At the GGA-PBEsol level, GeSiS₂Se₂ [C2] shows a unit cell volume of 292.7 Å³ and a number of atoms in the cell of 12.